crystal  symmetry  system  method  remark  result
NbB contact on AlGaN₂(0001)  -  -  r²SCAN with HSE06 band edges  this method failed its lab check  electron barrier 1.95 eV; hole barrier 2.23 eV
Rh₃PdSr₈O₁₆  I4̄  -  DFT (r2SCAN)  -  magnetisation 0.091 T; spin polarisation at Fermi level -100 %
PuInCaCl₆  P3̄1c  -  r²SCAN+U  -  net magnetic moment 0.6 μB/atom
Co₂NiF₆  P4₂/mnm  at 600 kelvin  r²SCAN+U  -  cubic forces at classical thermal displacements percent of harmonic 29; four phonon percent of heat carrying phonons scattering 18; tunnelling percent of conductivity 16
MgCuAs  P4/nmm  C on As's site  hybrid DFT (HSE06)  -  transition level above valence band (0/-1) 0.00 eV; transition level below conduction band (0/-1) 0.23 eV
LiBiPd2O4  P4/nmm  holes  r²SCAN+SOC  The undoped crystal's own electrons and holes change the coefficient by 10 μV/K or more up to 10¹⁸ per cm³ at 600 K and up to 10¹⁹ at 900 K, and the second set's often at heavier doping and lower temperature too. Those values, of which some even have their sign reversed, hang on the gap, and on giving electrons and holes the same relaxation time. r2SCAN usually makes a gap too narrow. HSE06 gives these bands a gap of 1.66 eV  Seebeck coefficient at 300 K (doping 1e+18 per cm³) 479 μV/K; Seebeck coefficient at 300 K (doping 1e+19 per cm³) 284 μV/K; Seebeck coefficient at 300 K (doping 1e+20 per cm³) 115 μV/K; Seebeck coefficient at 300 K (doping 1e+21 per cm³) 34 μV/K
ScCaTlBr₆  P3̄1c  -  hybrid DFT (HSE06)  -  calculated band gap 3.7 eV
ordered Mg₀.₅Cd₀.₅PtO₃  R3  -  MACE-MPA-0+D3(BJ) (machine-learned potential)  -  shear modulus (Hill average) 56.79 GPa; Young's modulus (Hill average) 153.9 GPa; elastic constant C11 272.8 GPa; elastic constant C12 161.2 GPa; elastic constant C13 140.6 GPa; elastic constant C33 196.4 GPa
TlMg₅Sc₆  Cmmm  -  DFT (r2SCAN)  -  mean Bader charge (Sc) 1.02 e; mean Bader charge (Mg) -0.71 e; mean Bader charge (Tl) -2.57 e
ordered In₀.₃₇₅Ga₀.₁₂₅Al₀.₅N  Pm  -  DD-r²SCANH  -  calculated widest gap near the Fermi level 3.094 eV; calculated gap between filled and empty levels 3.094 eV
PbBa₂B₆O₁₂  R3̄  -  DFT (r2SCAN)  -  field gradient Vzz (B) 2.56 ×10²¹ V/m²; field gradient's asymmetry (B) 0.62; quadrupole coupling size (B) 2.51 MHz; highest NQR line (B) 1.33 MHz
Ca₅P₃  C2/m  -  r²SCANh  -  calculated least direct gap 1.01 eV; density 2.42 g/cm³; energy above competing phases -18 meV/atom
CoBiSeO₆(101̄2)  P3̄1c  top layer 3 O, then O, from the bulk band edges  hybrid DFT (HSE06)  -  surface electron affinity 4.7 eV
FeMnCuTe₃  P2₁/m  -  r²SCAN+rVV10  -  sizes of spin moments (with spin-orbit coupling, Mn) 3.90 μB; sizes of spin moments (with spin-orbit coupling, Fe) 2.97 μB; net spin moment (with spin-orbit coupling) 0.64 μB per formula unit
HfS₂ (hafnium disulfide)  Fd3̄m  substitutional chlorine on the sulfur site (ClS)  hybrid DFT (HSE06)  -  transition level above valence band (+1/0) 1.43 eV; transition level below conduction band (+1/0) 0.00 eV
MgY₂Ca  P4/mmm  -  DFT (r2SCAN)  -  field gradient Vzz (Ca) -1.48 ×10²¹ V/m²; field gradient's asymmetry (Ca) 0.00; quadrupole coupling size (Ca) 1.46 MHz; highest NQR line (Ca) 0.313 MHz; field gradient Vzz (Y) 0.43 ×10²¹ V/m²; field gradient's asymmetry (Y) 0.00
Al₀.₈₁₂₅Ga₀.₁₈₇₅As₀.₅₆₂₅P₀.₄₃₇₅–AlP₀.₃₇₅As₀.₆₂₅ heterointerface, coherently strained to (001)-oriented GaP₀.₉₃₇₅Sb₀.₀₆₂₅  -  -  HSE06+SOC  -  electron barrier from the first layer into the second -0.098 eV; hole barrier from the first layer into the second 0.070 eV; calculated first layer's gap 1.872 eV; calculated second layer's gap 1.845 eV
AuCu3-type uranium trialuminide  -  -  TM  not the ground state; doubtful  mean Fermi velocity 2.514 10⁵ m/s
Cd2OSe  I-42d  -  hybrid DFT (HSE06)  -  calculated band gap 0.9 eV
Sr₂As₆O₁₁  P1  -  r²SCAN shifted to the HSE06 gap  -  refractive index at 589 nm (at 4° from c) 1.90; refractive index at 589 nm (at 46° from a) 1.99; refractive index at 589 nm (at 42° from b) 2.01
SnMnPd₂  Fm3̄m  -  DFT (r2SCAN)  -  shear modulus 35.3 GPa; Young's modulus 97.9 GPa; Poisson ratio 0.38; density 9.84 g/cm³; hydrostatic bulk modulus 141 GPa; universal anisotropy index 5.6
Sr2Zn3AlSi4  P-4m2  -  DFT (r2SCAN)  -  wavelength (dip in reflectance) 650 nm; reflectance (dip in reflectance) 46 %
AuRb₄Cl₃  Cmmm  -  r²SCAN+rVV10  -  electron mass (along c) 0.40 m_e; electron mass (along b) 1.9 m_e; electron mass (along a) 2.3 m_e
Li2BaI4  I-42d  -  r²SCAN+rVV10  -  mean Bader charge (Li) 0.90 e; mean Bader charge (Ba) 1.52 e; mean Bader charge (I) -0.83 e